Computed values

Within hybrid DFT (HSE06), trigonal Mg6Zn2NiO9 (P-3m1) is found to have a calculated energy gap of 4.0 eV.
RbKCaH4 (I4mm) was studied in DFT (r2SCAN), where its energy offset between the first and second valence bands equals 0.12 eV.
Within DFT (r2SCAN), tetragonal La2Ir4ZnGa3 (P-4m2) is found to have an elastic modulus c11 of 209 GPa, an elastic modulus c12 of 90.8 GPa, an elastic modulus c13 of 122 GPa, an elastic modulus c33 of 200 GPa, an elastic modulus c44 of 36.3 GPa and an elastic modulus c66 of 41.9 GPa.
Within DFT (r2SCAN), triclinic LiAuF5 (P-1) is found to have an electron effective mass at 13° from [1−1−1] of 15 m_0 and an electron effective mass at 6° from [101] of 25 m_0.
Within r²SCAN+D3(BJ), a Ga-on-Pt substitution (next to 6 Se) in monoclinic PtSeTe (C2/m) (1 out of 12) is found to have an a of 12.60 Å, a b-axis lattice constant of 3.879 Å, a lattice constant c of 12.43 Å, a mean dopant–neighbour distance over the 6 closest atoms of 2.602 Å and a volume change per atom of 0.262 %.
Fe3Ge2 (P-6m2) was studied in DFT (r2SCAN), where its average Bader volume of Fe equals 11.7 Å^3 and its average Bader volume of Ge equals 16.9 Å^3.
Within DFT (r2SCAN), Os on InAlAs2(001) is found to have a γ_int of 1.79 J/m2.
orthorhombic RbTaTeO6 (Imma) was studied in DFT (r2SCAN), where its principal component of the electric field gradient at the rubidium site equals 0.47 ×10²¹ V/m², its asymmetry parameter of the electric field gradient at Rb equals 0.28, its abs(CQ) for Rb equals 1.51 MHz, its frequency of the uppermost Rb NQR line equals 0.762 MHz, its principal component of the electric field gradient at the tantalum site equals -20.4 ×10²¹ V/m² and its asymmetry parameter of the electric field gradient at Ta equals 0.47.
triclinic CaSi2B2O8 (P-1) (at 600 kelvin) was studied in DFT (r2SCAN), where its cutoff frequency for 50% of the phonon heat transport in 100 nm grains equals 154 cm-1 and its cutoff frequency for 90% of the phonon heat transport in 100 nm grains equals 759 cm-1.
tetragonal Zr2FePtSb2 (I-42d) was studied in HSE06 + spin-orbit coupling, where its intrinsic thermopower at 900 K with a scattering rate proportional to the density of states equals -106 μV K⁻¹.
Ba2Nb5O9 (001)/YSe (100) was studied in r²SCAN+rVV10, where its work of separation (WoS) equals 1.71 J/m2, its shortest nearest-neighbor distance across the interface equals 2.42 Å and its CPD equals 0.12 eV.
tetragonal ordered CuIn0.5Al0.5Te2 (I-42m) was studied in DD-r²SCANH with spin-orbit coupling, where its calculated energy gap equals 1.0 eV.
monoclinic Li4PdIrO6 (C2) was studied in DFT (r2SCAN), where its average spin moment per Ir atom including induced moments equals 1 μB.
Within DFT (r2SCAN), orthorhombic Cs3AgAl4O8 (Pca2_1) is found to have a Λ50 at 300 K (phonon BTE, r2SCAN) of 1.8 nm and a fractional four-phonon contribution to the inverse lifetime of heat-carrying phonons at 300 K from Boltzmann transport theory at the r2SCAN level of 10.6 %.
Within r²SCAN+rVV10, monoclinic Cr2GeTe3 (P2_1/m) is found to have a mass per unit volume of 6.16 g/cm3, a decomposition energy ΔEd (compound minus competing phases) of 32 meV atom⁻¹, a cohesive energy of 3.52 eV/atom and an electronic DOS g(EF) of 0.25 per eV per atom.
Sr2Ca2AsBiO (I4mm) (+3% biaxial strain in the (110) plane) was studied in HLE17, where its me* equals 0.31 m_0.
orthorhombic SrPtAs2 (Cmcm) was studied in DFT (PBEsol), where its V/N equals 22 Å3/atom.
Within DFT (r2SCAN), tetragonal KCu2Ni2S3 (P4mm) (remark: the magnetic order is undecided) is found to have a net magnetization of 0.0 Bohr magnetons per atom.
Within r²SCAN+rVV10, tetragonal C12H16AgClN4O6 (P-42_1c) is found to have an average Ag Bader charge of 0.75 e, an average C Bader charge of 0.54 e, an average O Bader charge of -1.08 e, an average N Bader charge of -1.37 e, an average H Bader charge of 0.09 e and an average Cl Bader charge of 3.32 e.
rhombohedral Mg8Pt6Sb (R-3) was studied in DFT (r2SCAN), where its principal component of the electric field gradient at the antimony site equals 11.3 ×10²¹ V/m², its asymmetry parameter of the electric field gradient at Sb equals 0.00, its abs(CQ) for Sb equals 148 MHz and its frequency of the uppermost Sb NQR line equals 44.3 MHz.
Within DFT (r2SCAN), tetragonal VCr2Pd9 (P4/mmm) is found to have a V atomic magnetic moment μ(V) of 1.66 μB.
Within HSE06+D3, cubic Mn5Si3O12 (Ia-3d) (remark: D3 may have made this false) is found to have a calculated energy gap of 2.9 eV.
melt-quenched amorphous Ge-Te-S (34 at.% Te and 31 at.% S, balance Ge) was studied in r²SCAN with HSE06's shift (remark: a learned potential made the glass), where its real part of the refractive index at 1550 nm equals 3.264.
monoclinic ordered Ba2AuAs0.5P0.5 (P2/m) was studied in r²SCAN + spin-orbit coupling (remark: The undoped crystal's own electrons and holes change the coefficient by 10 μV/K or more up to 10¹⁹ per cm³ at 600 K and up to 10²⁰ at 900 K, and the second set's often at heavier doping and lower temperature too. Those values, of which some even have their sign reversed, hang on the gap, and on giving electrons and holes the same relaxation time. r2SCAN usually makes a gap too narrow. HSE06 gives these bands a gap of 0.93 eV), where its undoped electrical conductivity over relaxation time at 600 K equals 0.023 ×10¹⁸ per Ω m s and its undoped electrical conductivity over relaxation time at 900 K equals 0.38 ×10¹⁸ per Ω m s.